First-principles data

* Li3Tb2DyS6 [C2/m, #12]: r2SCAN electron density-of-states effective mass 1.2 m₀, CB effective density of states at 300 K 3.2e+19 per cm³, energy separation between the two lowest conduction bands 0.63 eV, hole effective mass 0.96 m₀, effective hole mass for density of states calculations 2.7 m₀, N_v at 300 K 1.1e+20 per cm³
* TiPtO4 [I41md]: PBEsol cell volume per atom 10.6 A^3/atom
* KCr5O8 [C2/m]: r²SCAN+U largest sphere-integrated spin magnetic moment 2.41 μ_B
* Rh2CoAl2 [I4/mmm, #139]: PBEsol+DMFT largest long-lived d-shell local moment in the paramagnetic state 1.891 μ_B, instantaneous d-shell moment (maximum over sites) 2.004 μ_B
* TaCo6Ga [P4/mmm, #123]: PBEsol cell volume per atom 11.3 A^3/atom
* LaMgNi2Ge2 [P-3m1, #164], (10-13) facet, spin polarization neglected: r2SCAN E_vac − E_F 3.60 eV
* K3TlBe2F8 [P-3m1, #164]: r²SCAN+SOC spin splitting of the valence band 0.00 meV, linear-in-k valence-band spin-splitting parameter 0.00 eV Å, magnitude of the conduction-band spin splitting 0.00 meV, conduction-band spin-splitting coefficient α 0.00 eV Å
* KCO [I4/mmm]: r2SCAN (remark: elastically unstable) crystallographic density D_x 2.30 g/cm^3